Formula; Space group; Functional; Result
tetragonal TbZrSb; No. 139; r²SCAN; "cell volume V 307.6 Å³; number of atoms in the cell 12"
monoclinic BaGa2As2; No. 14; PBEsol; "volume of the conventional unit cell 506.5 Å³; number of formula units Z 4"
monoclinic LaGaSi; No. 12; HSE06; unit-cell volume (Z = 4) 265.5 Å³
TiGe; F-43m; r2SCAN+rVV10; unit cell volume (Z = 4) 196.2 Å³
monoclinic Co9Te16; No. 10; r²SCAN; conventional cell volume (25 atoms) 558.5 Å³
Al2PAs; R-3m; r²SCAN; "cell volume (hexagonal axes) 538.1 Å³; number of formula units Z 6; volume per atom 22.42 Å³"
monoclinic Ba2LaS3; No. 12; r2SCAN+rVV10; cell volume V (Z = 4) 709.4 Å³
triclinic Hg8Cd15PdSe16S8; No. 1; r2SCAN+rVV10; cell volume (Z = 1) 1304 Å³